DFT results

PET-OMat-S (machine-learned potential) gives intermetallic Ti2AlSn in #194 a conventional cell volume of 149.5 Å³, a number of atoms in the cell of 8 and a volume per atom of 18.69 Å³.
HSE06 predicts that Ba2La2O2S3 in C2/m has a conventional cell volume (18 atoms) of 475.0 Å³.